Calculated properties

## LuNi<sub>2</sub>Si<sub>2</sub> [I4/mmm]
DFT-PBE results
net magnetic moment: 0.00 μB per formula unit

## K2ZnGeSe4 [I-42m]
DFT-r2SCAN results
net magnetic moment: 0.00 μB per formula unit

## Cu<sub>3</sub>Co<sub>3</sub>O<sub>8</sub> [R-3m]
r2SCAN+U results
net magnetic moment: 0.01 μB per formula unit

## Mn<sub>2</sub>GaBi<sub>3</sub> [P-4m2]
DFT-r2SCAN results
remark: another spin order may be lower
net magnetic moment: 7.40 μB per formula unit

## Sr4VFe8O17 [C2]
DFT-r2SCAN results
remark: another spin order may be lower
net magnetic moment: 16.98 μB per formula unit

## rubidium lithium molybdate [Cm]
DFT-r2SCAN results
net magnetic moment: 0.00 μB per formula unit

## LaAuIn [P-6m2]
DFT-r2SCAN results
net magnetic moment: 0.00 μB per formula unit

## Ni<sub>6</sub>CuGa [P4/mmm]
DFT-r2SCAN results
net magnetic moment: 2.93 μB per formula unit

## Co<sub>3</sub>Si<sub>2</sub>Ge [P-3m1]
DFT (LDA) results
remark: another spin order may be lower
net magnetic moment: 1.24 μB per formula unit

## CaLa<sub>2</sub>Cr<sub>2</sub>Ti<sub>2</sub>O<sub>12</sub> [C2]
r2SCAN+U results
net magnetic moment: 0.00 μB per formula unit

## Nd<sub>2</sub>Ni<sub>2</sub>Ag [Cmmm]
DFT-r2SCAN results
remark: 4f moments left out
net magnetic moment: 0.00 μB per formula unit

## cesium lead trifluoride [R3c]
rev-vdW-DF2 results
net magnetic moment: 0.00 μB per formula unit

## CoPtGa<sub>2</sub>O<sub>6</sub> [P-31m]
r2SCAN+U results
remark: the magnetic order is undecided
net magnetic moment: 1.0 μB per formula unit

## LaEuZr<sub>2</sub>O<sub>7</sub> [Imma]
DFT-r2SCAN results
net magnetic moment: 6.00 μB per formula unit

## SrZnNiO<sub>3</sub> [P4/mmm]
r2SCAN+U results
remark: the magnetic order is undecided
net magnetic moment: 0.00 μB per formula unit

## NbZn<sub>2</sub>Ga [P4/mmm]
revTPSS results
net magnetic moment: 0.00 μB per formula unit

## V<sub>2</sub>Mo<sub>2</sub>C<sub>3</sub> [C2/m]
DFT-PBEsol results
net magnetic moment: 0.00 μB per formula unit

## Co4Cu [R-3m]
BEEF-vdW results
remark: another spin order may be lower
net magnetic moment: 6.39 μB per formula unit

## Cs<sub>2</sub>CaH<sub>2</sub>F<sub>2</sub> [I4/mmm]
r2SCAN+rVV10 results
net magnetic moment: 0.00 μB per formula unit